First-principles data

Ru2HfGe in Fm-3m by DFT (PBE) => ρ 12.27 g/cm^3, energy above the convex hull of competing phases -59 meV atom⁻¹, E_coh 6.53 eV/atom, density of states at the Fermi energy 0.03 per eV per atom
BaLu3O4N in Cmc21 by DFT (PBE) => ρ 9.09 g/cm^3, energy above the convex hull of competing phases 43 meV atom⁻¹, E_coh 6.45 eV/atom
Zn3Al2Sb2Te3 in C2 by r2SCAN+rVV10 => ρ 5.09 g/cm^3, energy above the convex hull of competing phases 27 meV atom⁻¹, E_coh 2.95 eV/atom
WTaAl2 in P4/mmm by DFT (PBEsol) => ρ 11.05 g/cm^3, nearest-neighbor distance averaged over all atoms 2.757 Å, a-axis length 2.757 Å, unit-cell parameter c 8.274 Å, mean W-site bond distance (CN = 12) 2.794 Å
orthorhombic MnNiSi by r2SCAN meta-GGA => ρ 6.55 g/cm^3, E_coh 4.71 eV/atom, density of states at the Fermi energy 0.244 per eV per atom
CaPt2CdH in P4/mmm by DFT (PBE) => ρ 11.05 g/cm^3, energy above the convex hull of competing phases 50 meV atom⁻¹, E_coh 3.79 eV/atom, density of states at the Fermi energy 0.25 per eV per atom
TmPdSn in P-62m by DFT (PBE) => ρ 10.16 g/cm^3, energy above the convex hull of competing phases -96 meV atom⁻¹, density of states at the Fermi energy 0.41 per eV per atom
ErSF in P4/nmm by r2SCAN meta-GGA => ρ 7.72 g/cm^3, energy above the convex hull of competing phases -3 meV atom⁻¹ [measured: density = 7.63 g/cm³ (tetragonal PbFCl type, X-ray density)]